Task: estimate the r2SCAN+rVV10 result for SnZnS2 (space group P63mc).
Answer: volume of the unit cell 186.3 Å³, number of formula units Z 2 and volume per atom 23.29 Å³

Task: estimate the r2SCAN+U result for triclinic Ni2Ti3VP6O24 (space group P1, triclinic).
Answer: unit cell volume 433.1 Å³ and number of atoms in the cell 36

Task: estimate the DFT-PBEsol result for rhombohedral HfBaS3 (space group R-3c, rhombohedral).
Answer: unit cell volume (hexagonal axes, 30 atoms) 717.6 Å³

Q: What does AM05 give for monoclinic AgAsO3 (space group C2/m, monoclinic)?
A: The cell volume V (Z = 4) is 250.6 Å³.

Task: estimate the r2SCAN+rVV10 result for tetragonal ordered InSb0.25P0.75 (space group I-42m, tetragonal).
Answer: conventional cell volume 440.6 Å³, number of atoms in the cell 16 and volume per atom 27.54 Å³

Q: What does AM05 give for monoclinic Bi2ScNaSb2 (space group Pm, monoclinic)?
A: The unit cell volume is 161.8 Å³ and the number of formula units Z is 1.

Task: estimate the DFT-HSE06 result for trigonal FeCaLiF6 (space group P-31c, trigonal).
Answer: volume of the unit cell (Z = 2) 225.5 Å³ and volume per atom 12.53 Å³

Task: estimate the DFT-r2SCAN result for orthorhombic Ni4Ti3Ge4 (space group Immm, orthorhombic).
Answer: cell volume (Z = 2) 301.4 Å³